DFT results

Nb4GaC3 [P6_3/mmc] | r2SCAN | (ρλ)_max (worst transport axis) 27.5 ×10⁻¹⁶ Ω m²
CaGe2VO7 [C2] | r2SCAN+U | electron DOS effective mass 5.5 m0 | effective conduction band density of states (300 K) 3.3e+20 per cm³ | separation between the lowest conduction band and the next one of the same spin 0.03 eV | energy of the opposite-spin conduction band minimum above the CBM 0.81 eV | hole effective mass mp* 19 m0 | valence-band density-of-states effective mass 15 m0
Rb2HgZn2Cl6 [P-1] | r2SCAN+rVV10 | formation energy from the elements -1.60 eV atom⁻¹
LaGaO3/AgSbO3 on AgSbO3(001) | a dielectric-dependent hybrid with spin–orbit coupling (remark: this method failed a lab check: barrier for electrons) | band offset CBM(AgSbO3) − CBM(LaGaO3) -3.990 eV
SnTe [P63/mmc] | r2SCAN+rVV10 | number of electrons in occupied 5s states per Sn atom 1.9 | mean energy of the filled tin 5s states measured from the Fermi level -6.69 eV | number of electrons in occupied 5p states per Sn atom 1.9 | number of electrons in occupied 5s states per Te atom 1.8 | mean energy of the filled tellurium 5s states measured from the Fermi level -11.77 eV | number of electrons in occupied 5p states per Te atom 4.3
HfZrO4 [Pc], Si on Hf's site next to interstitial O, an ordered alloy | HSE06 | ε(+2/0) − Ev 1.25 eV | Ec − ε(+2/0) 4.33 eV | ε(0/-2) − Ev 2.29 eV | Ec − ε(0/-2) 3.29 eV
YP3O9 [Cc] | r2SCAN | modulus of rigidity (G) 27 GPa | elastic modulus (E) 65 GPa
Ca2Sb2S5 [P2_1/c], Sb_i center | r2SCAN+rVV10 with HSE06 band edges (remark: further charges may be stable) | zero-phonon transition energy for hole capture by the q = +1 defect 1.13 eV | relaxation energy for hole capture in charge state +1 0.86 eV
VFeRuGa [F-43m] | r2SCAN | formation energy from the elements -0.31 eV atom⁻¹
Sr4Ti3O10 [I4/mmm], temperature: 300 | Boltzmann equation in PBEsol | average lattice thermal conductivity at 300 K from the Boltzmann transport equation (PBEsol) 3.37 W/(m K) | lattice thermal conductivity along the least conductive direction at 300 K (BTE, PBEsol) 1.75 W/(m K) | κL,max/κL,min at 300 K from the PBEsol phonon BTE 2.40 | PBEsol-BTE average phonon linewidth normalized by frequency at 300 K 5.66 % | interband tunnelling share of κ_lat at 300 K (Boltzmann equation, PBEsol functional) 36.83 %
film of Sr3SiO5(101) on CdZnTe2(100) [zincblende (110)] | r2SCAN+rVV10 | ideal work of separation (W_sep) 0.71 J m⁻² | shortest interatomic distance across the interface 2.14 Å | interfacial dipole shift -1.31 eV
Zn2GeSiN4 [P21], at 300 K | r2SCAN | median heat-carrier MFP 540 nm | median velocity of the phonons responsible for heat conduction 4.2 km s⁻¹ | median lifetime of heat-carrying phonons 98 ps
BaFeSeO6 [P312], on the lattice of BaFeTeO6 | r2SCAN | B0 81 GPa
CsBe4(BO3)3 [Pnma], at 600 K | r2SCAN | median heat-carrier MFP 3.0 nm | median velocity of the phonons responsible for heat conduction 2.3 km s⁻¹ | median lifetime of heat-carrying phonons 1.2 ps
TiNi4Ga [F-43m] | optB88-vdW | mean density of states in a window of roughly ±0.2 eV centred on EF 0.896 states/eV per atom
HfFeZn11 [C2/m] | r2SCAN | smallest zinc–zinc separation d_min 2.49 Å | distance between the nearest iron and zinc atoms 2.52 Å | distance between the nearest hafnium and zinc atoms 3.00 Å